First-principles data

Mn14FeGa (Cmmm) | DFT-r2SCAN | mean Bader basin volume (Mn): 14.1 Å³ | mean Bader basin volume (Fe): 14.4 Å³ | mean Bader basin volume (Ga): 16.3 Å³
orthorhombic LaSi (#63) | DFT-r2SCAN | mean Bader basin volume (La): 25.2 Å³ | mean Bader basin volume (Si): 26.4 Å³
monoclinic Ba₃In₂O₁₆P₄ (#14) | DFT-r2SCAN | mean Bader basin volume (Ba): 24.9 Å³ | mean Bader basin volume (In): 11.4 Å³ | mean Bader basin volume (P): 2.8 Å³ | mean Bader basin volume (O): 15.3 Å³
orthorhombic CaCuLaSe₂Te (#63) | r²SCAN+rVV10 | mean Bader basin volume (Ca): 15.0 Å³ | mean Bader basin volume (La): 21.9 Å³ | mean Bader basin volume (Cu): 15.5 Å³ | mean Bader basin volume (Te): 40.7 Å³ | mean Bader basin volume (Se): 35.5 Å³
monoclinic Ba₂Cu₂O₆Pt (#8) | r²SCAN+U | mean Bader basin volume (Ba): 22.7 Å³ | mean Bader basin volume (Cu): 12.0 Å³ | mean Bader basin volume (Pt): 12.6 Å³ | mean Bader basin volume (O): 12.8 Å³
orthorhombic Ge₄NiY₂ (#38) | DFT-r2SCAN | mean Bader basin volume (Y): 15.6 Å³ | mean Bader basin volume (Ni): 14.3 Å³ | mean Bader basin volume (Ge): 22.4 Å³
ZnGe14Si17 (Pm) | DFT-r2SCAN | mean Bader basin volume (Zn): 18.4 Å³ | mean Bader basin volume (Ge): 23.0 Å³ | mean Bader basin volume (Si): 20.1 Å³
ScNiSn2 (Cmcm) | DFT-r2SCAN | mean Bader basin volume (Sc): 13.8 Å³ | mean Bader basin volume (Ni): 17.0 Å³ | mean Bader basin volume (Sn): 26.0 Å³
orthorhombic GeMg₈Pt₂ (#71) | DFT-r2SCAN | mean Bader basin volume (Mg): 6.9 Å³ | mean Bader basin volume (Pt): 52.0 Å³ | mean Bader basin volume (Ge): 45.5 Å³
trigonal Ag₃Ga₂Zn₄ (#156) | DFT-r2SCAN | mean Bader basin volume (Ag): 17.4 Å³ | mean Bader basin volume (Zn): 14.8 Å³ | mean Bader basin volume (Ga): 16.8 Å³
hexagonal CaPd₃Zn₂ (#191) | DFT-r2SCAN | mean Bader basin volume (Ca): 14.6 Å³ | mean Bader basin volume (Pd): 21.2 Å³ | mean Bader basin volume (Zn): 13.8 Å³
orthorhombic I (#64) | r²SCAN+rVV10 | mean Bader basin volume (I): 40.7 Å³
triclinic N₄SnSr₄ (#2) | DFT-r2SCAN | mean Bader basin volume (Sr): 19.1 Å³ | mean Bader basin volume (Sn): 16.9 Å³ | mean Bader basin volume (N): 20.2 Å³
tetragonal AgAlBaSn₂ (#119) | DFT-r2SCAN | mean Bader basin volume (Ba): 28.4 Å³ | mean Bader basin volume (Ag): 24.4 Å³ | mean Bader basin volume (Al): 17.2 Å³ | mean Bader basin volume (Sn): 32.8 Å³
Cr4AlSiC2 (P-6m2) | DFT-r2SCAN | mean Bader basin volume (Cr): 10.0 Å³ | mean Bader basin volume (Al): 13.6 Å³ | mean Bader basin volume (Si): 15.2 Å³ | mean Bader basin volume (C): 9.5 Å³
tetragonal Cl₁₂Rb₄SbTl (#123) | r²SCAN+rVV10 | mean Bader basin volume (Rb): 27.9 Å³ | mean Bader basin volume (Tl): 17.1 Å³ | mean Bader basin volume (Sb): 12.2 Å³ | mean Bader basin volume (Cl): 31.0 Å³